First-principles data

amorphous Si55Al36Zr9 oxide by r2SCAN+rVV10 (remark: a learned potential made the glass) => Cahill-Pohl minimum thermal conductivity at 300 K 1.1 W/(m·K), high-T Cahill-Watson-Pohl minimum thermal conductivity 1.3 W/(m·K), longitudinal acoustic (LA) sound velocity vLA 6.07 km s⁻¹, S-wave velocity 3.44 km s⁻¹
amorphous Ge5Te64Se31 by r2SCAN+rVV10 (remark: a learned potential made the glass; its conductivities tend to be high) => Cahill-Pohl minimum thermal conductivity at 300 K 0.23 W/(m·K), high-T Cahill-Watson-Pohl minimum thermal conductivity 0.23 W/(m·K), longitudinal acoustic (LA) sound velocity vLA 2.12 km s⁻¹, S-wave velocity 1.13 km s⁻¹
amorphous Al47Si29P15Li9 oxide by r2SCAN+rVV10 (remark: a learned potential made the glass) => Cahill-Pohl minimum thermal conductivity at 300 K 1.2 W/(m·K), high-T Cahill-Watson-Pohl minimum thermal conductivity 1.4 W/(m·K), longitudinal acoustic (LA) sound velocity vLA 6.14 km s⁻¹, S-wave velocity 3.57 km s⁻¹
amorphous C-H (26 at.% H, balance C, 2.023 g/cm3) by r2SCAN+rVV10 (remark: a learned potential made the glass) => Cahill-Pohl minimum thermal conductivity at 300 K 1.8 W/(m·K), high-T Cahill-Watson-Pohl minimum thermal conductivity 3.2 W/(m·K), longitudinal acoustic (LA) sound velocity vLA 10.3 km s⁻¹, S-wave velocity 5.75 km s⁻¹
amorphous H32N31Si30B7 at 2.419 g/cm³ by r2SCAN+rVV10 (remark: a learned potential made the glass) => Cahill-Pohl minimum thermal conductivity at 300 K 1.6 W/(m·K), high-T Cahill-Watson-Pohl minimum thermal conductivity 2.2 W/(m·K), longitudinal acoustic (LA) sound velocity vLA 8.43 km s⁻¹, S-wave velocity 4.82 km s⁻¹
amorphous Ta₀.₆₉Ga₀.₂₆Bi₀.₀₅O₂.₁₉ by r2SCAN+rVV10 (remark: a learned potential made the glass) => Cahill-Pohl minimum thermal conductivity at 300 K 0.77 W/(m·K), high-T Cahill-Watson-Pohl minimum thermal conductivity 0.83 W/(m·K), longitudinal acoustic (LA) sound velocity vLA 4.11 km s⁻¹, S-wave velocity 2.20 km s⁻¹
amorphous Al₀.₃₈La₀.₃₂Hf₀.₃O₁.₆₅ by r2SCAN+rVV10 (remark: a learned potential made the glass) => Cahill-Pohl minimum thermal conductivity at 300 K 0.91 W/(m·K), high-T Cahill-Watson-Pohl minimum thermal conductivity 1.0 W/(m·K), longitudinal acoustic (LA) sound velocity vLA 5.10 km s⁻¹, S-wave velocity 2.59 km s⁻¹
amorphous silicon calcium oxynitride (Ca/(Si+Ca) = 0.24, N/(N+O) = 0.52) by r2SCAN+rVV10 (remark: a learned potential made the glass) => Cahill-Pohl minimum thermal conductivity at 300 K 1.3 W/(m·K), high-T Cahill-Watson-Pohl minimum thermal conductivity 1.7 W/(m·K), longitudinal acoustic (LA) sound velocity vLA 7.46 km s⁻¹, S-wave velocity 4.26 km s⁻¹
amorphous Ga₀.₀₅As₀.₃Sb₀.₁₅Se₀.₅ by r2SCAN+rVV10 (remark: a learned potential made the glass; its conductivities tend to be high) => Cahill-Pohl minimum thermal conductivity at 300 K 0.28 W/(m·K), high-T Cahill-Watson-Pohl minimum thermal conductivity 0.29 W/(m·K), longitudinal acoustic (LA) sound velocity vLA 2.35 km s⁻¹, S-wave velocity 1.26 km s⁻¹
amorphous Si53Mg30Al17 oxide by r2SCAN+rVV10 (remark: a learned potential made the glass) => Cahill-Pohl minimum thermal conductivity at 300 K 1.2 W/(m·K), high-T Cahill-Watson-Pohl minimum thermal conductivity 1.4 W/(m·K), longitudinal acoustic (LA) sound velocity vLA 6.40 km s⁻¹, S-wave velocity 3.62 km s⁻¹
amorphous Si51B37P12 oxide by r2SCAN+rVV10 (remark: a learned potential made the glass) => Cahill-Pohl minimum thermal conductivity at 300 K 0.95 W/(m·K), high-T Cahill-Watson-Pohl minimum thermal conductivity 1.1 W/(m·K), longitudinal acoustic (LA) sound velocity vLA 4.94 km s⁻¹, S-wave velocity 2.99 km s⁻¹
amorphous Si53Ca47 oxynitride with 37% N by r2SCAN+rVV10 (remark: a learned potential made the glass) => Cahill-Pohl minimum thermal conductivity at 300 K 1.2 W/(m·K), high-T Cahill-Watson-Pohl minimum thermal conductivity 1.5 W/(m·K), longitudinal acoustic (LA) sound velocity vLA 6.93 km s⁻¹, S-wave velocity 3.80 km s⁻¹
amorphous Hf₀.₃₃Al₀.₂₉La₀.₂₅Zr₀.₁₃O₁.₇₃ by r2SCAN+rVV10 (remark: a learned potential made the glass) => Cahill-Pohl minimum thermal conductivity at 300 K 0.90 W/(m·K), high-T Cahill-Watson-Pohl minimum thermal conductivity 0.99 W/(m·K), longitudinal acoustic (LA) sound velocity vLA 4.91 km s⁻¹, S-wave velocity 2.57 km s⁻¹
amorphous Al89Ba11 oxynitride with 43% N by r2SCAN+rVV10 (remark: a learned potential made the glass) => Cahill-Pohl minimum thermal conductivity at 300 K 1.3 W/(m·K), high-T Cahill-Watson-Pohl minimum thermal conductivity 1.7 W/(m·K), longitudinal acoustic (LA) sound velocity vLA 7.54 km s⁻¹, S-wave velocity 4.19 km s⁻¹
amorphous As19S73Te8 by r2SCAN+rVV10 (remark: a learned potential made the glass; its conductivities tend to be high) => Cahill-Pohl minimum thermal conductivity at 300 K 0.31 W/(m·K), high-T Cahill-Watson-Pohl minimum thermal conductivity 0.31 W/(m·K), longitudinal acoustic (LA) sound velocity vLA 2.48 km s⁻¹, S-wave velocity 1.32 km s⁻¹